{"compound": "SmK3Sb2O6", "space_group": "P-3m1", "method": "r2SCANh", "remark": "4f moments left out", "total magnetic moment [μB/formula unit]": 0.00}
{"compound": "CaNaSb", "space_group": "Pnma", "method": "DFT (PBE)", "total spin moment [μB/formula unit]": 0.00}
{"compound": "CsCl-type iron monoaluminide", "method": "r2SCAN meta-GGA", "remark": "other calculations of this phase find no net moment", "magnetic moment [μB/formula unit]": 1.82}
{"compound": "Ti3K4O8", "space_group": "R-3m", "method": "r2SCAN meta-GGA", "magnetic moment per formula unit [μB]": 0.00}
{"compound": "ThSnBr6", "space_group": "P-1", "method": "r2SCAN+rVV10", "total spin moment per formula unit [μB]": 0.00}
{"compound": "FePt3B4", "space_group": "Pm", "method": "optB88-vdW", "remark": "another spin order may be lower", "magnetic moment [μB per formula unit]": 0.70}
{"compound": "Al4MnSr", "space_group": "Pmma", "method": "r2SCAN meta-GGA", "net magnetic moment [μB per formula unit]": 2.55}
{"compound": "VP2O7", "space_group": "P-1", "method": "r2SCAN+U", "remark": "the magnetic order is undecided", "total spin moment [μB/formula unit]": 1.0}
{"compound": "strontium orthotitanate", "space_group": "Pnma", "method": "r2SCANh", "magnetic moment [μB per formula unit]": 0.00}
{"compound": "sodium tetrafluoroberyllate", "space_group": "I4/m", "method": "r2SCAN meta-GGA", "total magnetic moment [μB/formula unit]": 0.00}
{"compound": "MnZn7In16Sn8Sb31I", "space_group": "P1", "method": "r2SCAN+rVV10", "remark": "the magnetic order is undecided", "magnetic moment per formula unit [μB]": 0.00}
{"compound": "MnMg3O4", "space_group": "I4/mmm", "method": "PBEsol+SOC", "remark": "not the ground state", "magnetic moment per formula unit [μB]": 4.95}
{"compound": "CuMg2IrO6", "space_group": "P1", "method": "r2SCAN meta-GGA", "remark": "the magnetic order is undecided", "total magnetic moment per formula unit [Bohr magnetons]": 0.00}
{"compound": "CsSiF5", "space_group": "Pnma", "method": "r2SCAN meta-GGA", "net magnetic moment [μB/formula unit]": 0.00}
{"compound": "Pt3Fe2Mn2", "space_group": "Imm2", "method": "HSE06 hybrid DFT", "remark": "another spin order may be lower", "total magnetization [μB per formula unit]": 14.21}
{"compound": "Pt2IrB2", "space_group": "R-3m", "method": "r2SCAN meta-GGA", "magnetic moment [μB per formula unit]": 0.00}
{"compound": "AuMnCs2F8", "space_group": "P-1", "method": "r2SCAN+U+rVV10", "magnetic moment per formula unit [μB]": 0.00}
{"compound": "corundum-type Ti2O3", "space_group": "R-3c", "method": "r2SCAN meta-GGA", "total spin moment [μB per formula unit]": 0.00}
{"compound": "GaZn2AgS4", "space_group": "I-42m", "method": "r2SCAN meta-GGA", "total magnetic moment [μB/formula unit]": 0.00}
{"compound": "PbCuO4H4", "space_group": "Pc", "method": "r2SCAN+rVV10", "remark": "the magnetic order is undecided", "magnetic moment [μB per formula unit]": 1.0}
{"compound": "Al2Ge5O13", "space_group": "P2/m", "method": "r2SCAN+rVV10", "net moment per formula unit [μB]": 0.00}
{"compound": "Co4Pt", "space_group": "I4/m", "method": "optB88-vdW", "net magnetic moment [μB/formula unit]": 6.92}
{"compound": "Ti4Ni2Ga5", "space_group": "P2/m", "method": "r2SCAN meta-GGA", "magnetic moment per formula unit [μB]": 0.00}
{"compound": "InMg2LiTe3", "space_group": "P3m1", "method": "r2SCAN+rVV10", "magnetic moment [μB per formula unit]": 0.00}